DFT results

When In₃Al₃P₅Sb [Cm, no. 8] is calculated with r²SCAN (remark: without LO-TO splitting), the highest-frequency Γ mode without LO–TO splitting is 428 cm-1. We ran r2SCAN+rVV10 with HSE06 band edges on P42/nmc ZrO2(100) on P4/nmm CaHCl(001) and found that its valence band offset ΔEv (positive if lower in CaHCl) is 0.0252 eV and its conduction band offset ΔEc (positive if lower in CaHCl) is 0.796 eV. We ran r2SCAN+rVV10 on ordered MgTe₀.₈Se₀.₂ [P3m1, no. 156] (at 300 K) and found that its wavenumber below which vibrational modes carry 50% of the heat current is 38 cm-1 and its wavenumber below which vibrational modes carry 90% of the heat current is 77 cm-1. We ran PET-MAD-S 1.6 (machine-learned potential) on Ga₇Sb₅As₂ [R3m, no. 160] and found that its softest optical mode frequency at q = 0 (negative if unstable) is 28.35 cm-1. We ran r²SCAN on Ba₂CuZn₂P₃ [P6₃/mmc, no. 194] and found that its CBM effective mass is 0.70 m0. When Y₇In₃C₂ [Cmmm, no. 65] is calculated with r²SCAN, the L* is 76, the CIE 1976 a* coordinate is 2, the yellowness (b*) is -2 and the CIELAB chroma C* is 3. When C₄H₅O₃F₃ [C2, no. 5] is calculated with r²SCAN, the r2SCAN band gap without spin-orbit coupling is 5.61 eV. When the Seᵢ defect in Cd₃SeS₂ [Fdd2, no. 43] is calculated with HSE (remark: further charges may be stable), the (+2/0) level relative to the valence band maximum is 0.50 eV and the (+2/0) level's depth below the conduction band minimum is 1.40 eV.